First-principles data

1. BaTaN2 (R-3m): r2SCAN+D3(BJ) density of states within about 0.2 eV of the Fermi level 0.344 states/eV per atom, mean Fermi velocity 6.105 10⁵ m/s
2. SrRh<sub>2</sub>Bi<sub>2</sub> (P2<sub>1</sub>/m, No. 11): r²SCAN density of states within about 0.2 eV of the Fermi level 0.585 states/eV per atom
3. HfMo3C2N2 (R-3m): GGA-PBEsol density of states within about 0.2 eV of the Fermi level 0.707 states/eV per atom
4. Nb4Co3Ir (I4/mmm), -3% uniaxial strain along [110]: HSE density of states within about 0.2 eV of the Fermi level 0.755 states/eV per atom, energy relative to the unstrained cell 3.702 meV/atom, uniaxial stress, positive in tension -2.869 GPa
5. ordered Hf<sub>0.5</sub>Zr<sub>0.5</sub>In<sub>0.5</sub>Ga<sub>0.5</sub> (P4mm, No. 99): HISS density of states within about 0.2 eV of the Fermi level 0.431 states/eV per atom, mean Fermi velocity 6.178 10⁵ m/s
6. Cu3Al (I4/mmm): HSE density of states within about 0.2 eV of the Fermi level 0.249 states/eV per atom, mean Fermi velocity 11.98 10⁵ m/s
7. (110) VCr<sub>2</sub>Mn surface (F-43m, No. 216), 8.0 Å thick layer: r²SCAN (remark: doubtful: the run may have ended in a false, metastable or unconverged electronic or spin state) density of states within about 0.2 eV of the Fermi level 0.682 states/eV per atom, spin polarisation near the Fermi level 9.12 %, largest spin moment on one atom 3.679 μB
8. PtAuAg<sub>2</sub> (P4mm, No. 99): r2SCAN+SOC density of states within about 0.2 eV of the Fermi level 0.407 states/eV per atom, mean Fermi velocity 7.910 10⁵ m/s
9. (110) Ca<sub>4</sub>Au<sub>5</sub>In surface (P4/mmm, No. 123), 10.1 Å thick layer: HISS (remark: doubtful) density of states within about 0.2 eV of the Fermi level 0.535 states/eV per atom
10. (010) LaY<sub>2</sub>Ni<sub>4</sub>Zn<sub>2</sub> surface (C2/m, No. 12), 8.2 Å thick layer: HSE density of states within about 0.2 eV of the Fermi level 0.614 states/eV per atom
11. PdInSn (P4<sub>2</sub>/mmc, No. 131): HSE density of states within about 0.2 eV of the Fermi level 0.282 states/eV per atom
12. La<sub>2</sub>SnO (P4/nmm, No. 129): PBEsol+SOC density of states within about 0.2 eV of the Fermi level 0.268 states/eV per atom
13. TaVSi2As2 (P4mm): r2SCAN+SOC density of states within about 0.2 eV of the Fermi level 0.227 states/eV per atom
14. ZrSe<sub>3</sub> (zirconium triselenide), freestanding sheet: LDA density of states within about 0.2 eV of the Fermi level 0.154 states/eV per atom
15. ZrVCu2Sn4 (P4mm), on the lattice of ZrVCu2Ge4: r²SCAN density of states within about 0.2 eV of the Fermi level 0.231 states/eV per atom, shear modulus (Hill average) 101.6 GPa, Young's modulus (Hill average) 269.7 GPa, elastic constant C11 382.8 GPa, elastic constant C12 288.0 GPa, elastic constant C13 188.6 GPa
16. Y<sub>3</sub>Ir (Cmcm, No. 63): r²SCAN (remark: doubtful: the average over energy may be far from the value at the Fermi level itself, and can even change the other way) density of states within about 0.2 eV of the Fermi level 1.035 states/eV per atom